HSE06+D3 predicts that PbSn₁₁S₂₄ [R-3] has a theoretical E_gap with SO coupling of 1.71 eV, a density of 4.82 g/cm^3 and a ΔE vs. competing phases of 38 meV atom⁻¹.
r²SCAN predicts that MgFePt₆ [P4/mmm] has a theoretical E_gap with SO coupling of 0.00 eV.
r²SCAN predicts that MoPt9Cu2 [P4/mmm] has a theoretical E_gap with SO coupling of 0.00 eV.
r²SCAN gives NbPtAu [Cmcm] a theoretical E_gap with SO coupling of 0.00 eV.
r²SCAN predicts that Ta₂V₄Co₃C₃ [C2/c] has a theoretical E_gap with SO coupling of 0.00 eV.
HSE06 predicts that NaLi₂Mg₆Ga₃Te₁₂ [Pmn2₁] has a theoretical E_gap with SO coupling of 2.41 eV.
r²SCAN predicts that TaNb3Ru2 [Cmmm] has a theoretical E_gap with SO coupling of 0.00 eV.
r2SCAN+rVV10 gives AuIn₅Se₈ [F-43m] a theoretical E_gap with SO coupling of 0.00 eV.
r2SCAN+rVV10 predicts that PbTe₂ [I4/mcm] has a theoretical E_gap with SO coupling of 0.00 eV.
HSE06 predicts that a chemically disordered alloy of InSb₀.₅₁₁P₀.₄₈₉ [F-43m] has a theoretical E_gap with SO coupling of 0.44 eV and a theoretical band-gap bowing of 1.22 eV.
r²SCAN predicts that Sc₂SbSe [P4/mmm] has a theoretical E_gap with SO coupling of 0.00 eV.
r²SCAN predicts that In₅Pb₃ [P4/mmm] has a theoretical E_gap with SO coupling of 0.00 eV.
r2SCAN+rVV10 predicts that Ba₇BiSe₅ [Cmcm] has a theoretical E_gap with SO coupling of 0.00 eV.
r2SCAN+rVV10 predicts that BiSc3Te2 [Immm] has a theoretical E_gap with SO coupling of 0.00 eV.
r²SCAN predicts that Ag₃PuCl₂F₆ [P-1] has a theoretical E_gap with SO coupling of 0.00 eV.
HSE06 predicts that Ba₄YCuW₂O₁₂ [P4/mmm] has a theoretical E_gap with SO coupling of 1.37 eV.
r²SCAN gives TiWGe [Pnma] a theoretical E_gap with SO coupling of 0.00 eV.
r²SCAN gives Hf₄MnSb₂ [I4/mcm] a theoretical E_gap with SO coupling of 0.00 eV.
HSE06 predicts that a random alloy of CdS0.25Te0.75 [P63mc] has a theoretical E_gap with SO coupling of 1.24 eV, a theoretical band-gap bowing of 1.57 eV and a bowing parameter with spin-orbit coupling of 1.74 eV.
HSE06 gives ordered Sr₀.₅Ca₀.₅SbAs [Pm] a theoretical E_gap with SO coupling of 0.00 eV.
r²SCAN gives Gd3YAu4 [Pmm2] a theoretical E_gap with SO coupling of 0.00 eV.
HSE06 gives CaAl₂B₂₈ [P1] a theoretical E_gap with SO coupling of 1.39 eV.
HSE06 predicts that CuHTe [P-1] has a theoretical E_gap with SO coupling of 0.00 eV.
r²SCAN gives La5Ga2Sn5 [C2/m] a theoretical E_gap with SO coupling of 0.00 eV.